First-principles data

Calculations on Zn2GeSiP4 in I-42m with DFT-PBEsol yield a mean electron effective mass of 0.19 m_e.

Calculations on BaCoSbO<sub>5</sub> in C2/c with r2SCAN+U yield a mean electron effective mass of 12.00 m_e.

With DFT (LDA), we obtain for AlSiTe in R-3m a mean electron effective mass of 0.44 m_e.

With PBEsol+D3(BJ), we obtain for sodium mercury telluride (Na<sub>2</sub>HgTe<sub>2</sub>) in I4/mmm a mean electron effective mass of 0.24 m_e.

With r2SCAN+U, we obtain for cesium barium manganese oxide (CsBaMnO<sub>4</sub>) in Pnma a mean electron effective mass of 3.50 m_e.

Calculations on barium strontium thallium iodide (BaSrTl<sub>2</sub>I<sub>6</sub>) in R3 (+1.5% uniaxial deformation along [0001]) with DFT-r2SCAN yield a mean electron effective mass of 1.05 m_e.

Calculations on uranium zirconium selenide (UZr<sub>2</sub>Se<sub>6</sub>) in P-31m with r2SCAN+rVV10 yield a mean electron effective mass of 3.90 m_e.

With DFT-r2SCAN, we obtain for strontium copper scandium selenide (SrCuScSe<sub>3</sub>) in Pnma a mean electron effective mass of 0.82 m_e.

With DFT-r2SCAN, we obtain for sodium yttrium zinc fluoride (NaYZn<sub>2</sub>F<sub>8</sub>) in I422 a mean electron effective mass of 0.59 m_e.

Calculations on C<sub>13</sub>H<sub>9</sub>ClN<sub>4</sub>OS in P-1 with r2SCAN+rVV10 yield a mean electron effective mass of 6.00 m_e.

With r2SCAN+D3(BJ)-ATM, we obtain for Fr<sub>2</sub>NaGaCl<sub>3</sub>F<sub>3</sub> in Fmm2 a mean electron effective mass of 0.47 m_e.

Calculations on Y<sub>2</sub>MnO<sub>2</sub>Se<sub>2</sub> in C2/m with DFT-r2SCAN yield a mean electron effective mass of 1.30 m_e.

With r2SCAN+rVV10, we obtain for barium magnesium antimonide (BaMg<sub>5</sub>Sb<sub>4</sub>) in P-3m1 a mean electron effective mass of 0.33 m_e.

With DFT-r2SCAN, we obtain for Li3PO4 in Pnma a mean electron effective mass of 0.64 m_e.

With r2SCAN+U, we obtain for cobalt manganite (CoMn<sub>2</sub>O<sub>4</sub>) in P4<sub>1</sub> a mean electron effective mass of 1.90 m_e.

Calculations on As2S3 in Pnma (on the lattice of As2Se3) with DFT (LDA) yield a mean electron effective mass of 0.36 m_e.

Calculations on sodium lithium iodide (Na<sub>4</sub>LiI<sub>5</sub>) in Immm with DFT-PBEsol yield a mean electron effective mass of 0.26 m_e.

With r2SCAN+rVV10, we obtain for Ac<sub>2</sub>TeS<sub>2</sub> in P-3m1 a mean electron effective mass of 0.61 m_e.

With DFT-r2SCAN, we obtain for the Ra-Ca-Sn compound RaCaSn in Pnma a mean electron effective mass of 0.30 m_e.

Calculations on Mg<sub>2</sub>Hg<sub>4</sub>SeS<sub>5</sub> in Cm with DFT-r2SCAN yield a mean electron effective mass of 0.14 m_e.

Calculations on BaIn<sub>2</sub>Se<sub>2</sub>Te<sub>2</sub> in Cccm with DFT-r2SCAN yield a mean electron effective mass of 0.37 m_e.

With r2SCAN-L, we obtain for Pb<sub>2</sub>H<sub>6</sub>Zn in P2<sub>1</sub>/c a mean electron effective mass of 0.33 m_e.

Calculations on BAlN<sub>2</sub> in Pca2<sub>1</sub> (+1.5% isotropic strain within the (001) plane) with DFT-PBEsol yield a mean electron effective mass of 0.65 m_e.

Calculations on InScAl6N8 in P3m1 with DFT-PBEsol yield a mean electron effective mass of 0.46 m_e.